First-principles data

We ran r²SCAN+rVV10 on amorphous indium-germanium-arsenic-selenium (9 at.% In, 10 at.% Ge, 29 at.% As and 52 at.% Se) (remark: a learned potential made the glass; this method failed its lab check; its conductivities tend to be low) and found that its k_AF (T = 100 K) is 0.139 W m⁻¹ K⁻¹, its k_AF (T = 150 K) is 0.148 W m⁻¹ K⁻¹, its k_AF (T = 200 K) is 0.152 W m⁻¹ K⁻¹, its k_AF (T = 250 K) is 0.153 W m⁻¹ K⁻¹, its k_AF (T = 400 K) is 0.156 W m⁻¹ K⁻¹ and its k_AF (T = 500 K) is 0.156 W m⁻¹ K⁻¹.

When RhSbS (P2₁3) is calculated with r2SCAN, the occupation n_3p per S atom is 4.5 and the band center ε_3p − E_VBM of occupied S states is -3.85 eV.

When PtBr₂Cl₆ (C2/c) is calculated with r²SCAN+rVV10, the occupation n_5d per Pt atom is 8.0, the band center ε_5d − E_VBM of occupied Pt states is -4.46 eV, the occupation n_4p per Br atom is 4.9, the band center ε_4p − E_VBM of occupied Br states is -2.09 eV, the occupation n_3p per Cl atom is 5.2 and the band center ε_3p − E_VBM of occupied Cl states is -3.02 eV.

When Li₂ZnBr₂I₂ (P1) (uniaxially strained by +2% along [010]) is calculated with HSE06, the electron band mass is 0.39 m_0.